tetragonal Ba2CuWO6 in I4/mmm, no. 139, neutral Ba vacancy (VBa), 30-atom cell, from the pure elements by r2SCAN+D3(BJ) (remark: doubtful: it includes the strain energy of another functional's geometry) → E_form 9.52 eV
Y4Mg3Al in R-3m by r²SCAN → second-order elastic constant C11 106 GPa, second-order elastic constant C12 27.9 GPa, second-order elastic constant C13 14.0 GPa, second-order elastic constant C33 123 GPa, second-order elastic constant C44 28.7 GPa, second-order elastic constant C14 -17.5 GPa
monoclinic Ca6S5Se in C2/m, no. 12 by PET-OMAD-S (machine-learned potential) → isotropic shear modulus μ (Hill approximation) 38.94 GPa, Young's modulus (Voigt–Reuss–Hill average) 95.82 GPa, VRH Poisson's ratio 0.230, aggregate compressional wave velocity VP 6.177 km/s, transverse elastic wave velocity in the polycrystal 3.657 km/s, Debye characteristic temperature from elastic data 425.3 K
tetragonal CaMg6In2 in P4/mmm, no. 123 by r²SCAN → DOS at EF 0.43 per eV per atom
Mg2CdSe3 in Cc by r2SCAN+rVV10 → r2SCAN-BTE κl ∥ a at room temperature 5.54 W/m·K, lattice thermal cond. κ_latt ∥ b (T = 300 K, r2SCAN, Boltzmann eq.) 4.89 W/m·K, lattice thermal conductivity along [001] at room temperature obtained by solving the BTE with r2SCAN force constants 5.57 W/m·K, phonon MFP at 50% of cumulative κL at room temperature from the Boltzmann transport equation with r2SCAN 118.5 nm, mean κ_lat at room temperature with no phonon–isotope scattering (r2SCAN phonon BTE) 5.44 W/m·K, four-phonon scattering rate of heat-carrying phonons normalized to their total rate at room temperature (Boltzmann equation, r2SCAN functional) 15.8 %
trigonal Sr3Nb2TiO9 in P-3m1, no. 164 by HSE → volume per atom 12.6 Å3/atom
monoclinic YMg11Pt in C2/m, no. 12 by r²SCAN → L* (CIELAB colour) 87, redness (a*) 1, CIELAB b* -2, chroma in the CIE L*a*b* colour space 2
Ba5MgGa2 in I4/mcm by r²SCAN → ΔEf -0.25 eV/atom
orthorhombic LaCo2PN in Cmcm, no. 63 by r²SCAN → intensity reflection coefficient at 450 nm 39 %, intensity reflection coefficient at 550 nm 41 %, intensity reflection coefficient at 633 nm 46 %, intensity reflection coefficient at 650 nm 47 %
hexagonal KZnP in P63/mmc, no. 194, at 300 K by r²SCAN → v_median of heat carriers along the axis of largest κ 2.0 km/s, median lifetime of heat-carrying phonons along the direction of highest thermal conductivity 8.7 ps
orthorhombic Ti3TaCo4Al4 in Pmm2, no. 25, +0.5% biaxial strain in the (001) plane by r²SCAN → cell length a 3.685 angstrom, b-axis lattice constant 3.747 angstrom, unit-cell edge length c 11.89 angstrom, theoretical density 6.756 g/cc, mean nearest-neighbour distance 2.620 angstrom, min. Ta–1NN distance 2.617 angstrom
LiMn2Ga in Fm-3m by r²SCAN → theoretical density 5.40 g/cc, signed distance to the hull of all other phases (positive above) 6 meV/atom, cohesive energy per atom 2.92 eV/atom, N(EF) 0.16 per eV per atom